When orthorhombic LuFBr₂ (Immm) is calculated with SevenNet-l3i5+D3(BJ) (machine-learned potential), the ω_max(Γ) of the simulation cell is 460.6 cm⁻¹.

When orthorhombic Li₂CdI₄ (Cmmm) is calculated with r2SCAN, the ω_max(Γ) of the simulation cell is 258.1 cm⁻¹.

We ran r2SCAN on CoRuPd2Si2 (P-4m2) (remark: doubtful: the result may have an error that comes from the set-up or the analysis) and found that its ω_max(Γ) of the simulation cell is 412.9 cm⁻¹.

We ran HSE06 on tetragonal Cu₂AuAsSe₄ (I-42m) and found that its ω_max(Γ) of the simulation cell is 269.0 cm⁻¹.

When orthorhombic PbGeSnSSe₂ (Amm2) is calculated with PBEsol, the ω_max(Γ) of the simulation cell is 199.3 cm⁻¹.

When Bi2Te2Se (Cm) is calculated with PET-OMat-S+D3(BJ) (machine-learned potential), the ω_max(Γ) of the simulation cell is 152.2 cm⁻¹ and the excess enthalpy over a mechanical mixture of R-3m Bi₂Te₃ and R-3m Bi₂Se₃ is 5.888 meV/atom.

When orthorhombic RbK₃Cu₄O₄ (Imm2) is calculated with r2SCAN, the ω_max(Γ) of the simulation cell is 630.0 cm⁻¹ and the excess enthalpy over a mechanical mixture of Cmcm KCuO and Cmcm RbCuO is 4.833 meV/atom.